Calculated properties

Ho2Si4CN6 (space group P21/c, #14), vanadium replacing Ho, crystallographic site 4e, x/a = 0.16, y/b = 0.09, z/c = 0.42 by DD-RSH-CAM (remark: 4f levels left out) => (+/0) charge transition level below the CBM 4.68 eV, (0/−) charge transition level above the VBM 2.65 eV, (0/−) charge transition level below the CBM 2.36 eV
palladium indium selenide (Pd17In4Se4) (space group I4/m, #87) by r2SCAN => average Bader volume per Pd atom 16.3 Å^3, average Bader volume per In atom 14.9 Å^3, average Bader volume per Se atom 20.6 Å^3
GaSiS3 (space group P-31m) by r2SCAN + spin-orbit coupling => intrinsic Seebeck coefficient at 900 K with DOS scattering -687 μV K⁻¹
palladium zinc boride (Pd3ZnB) (space group Cmmm, #65) by r2SCAN => ε_2 at 0.5 eV excluding the intraband (Drude) term 40, ε_2 at 0.75 eV excluding the intraband (Drude) term 29, ε_2 at 1 eV excluding the intraband (Drude) term 25, ε_2 at 1.25 eV excluding the intraband (Drude) term 24, ε_2 at 1.5 eV excluding the intraband (Drude) term 18, ε_2 at 2 eV excluding the intraband (Drude) term 19
inverse perovskite Dy3InN, neutral vacancy on the N sublattice (VN), in the nitrogen-rich limit by r2SCAN => defect formation enthalpy ΔH_f 5.0 eV
Y4C2BiSb (space group P-6m2, #187) by r2SCAN => occupied Bi 6p band center relative to the Fermi level -2.61 eV, Sb 5s orbital occupancy per atom 1.6, occupied Sb 5s band center relative to the Fermi level -9.27 eV, Sb 5p orbital occupancy per atom 3.6, occupied Sb 5p band center relative to the Fermi level -2.55 eV
La2MnCo3As4 (space group P-4m2) by r2SCAN => atomic volume 17 A^3/atom
Hf4C3As (space group P63/mmc, #194) by r2SCAN => ⟨q_Bader⟩(Hf) 1.96 e, ⟨q_Bader⟩(C) -2.15 e, ⟨q_Bader⟩(As) -1.40 e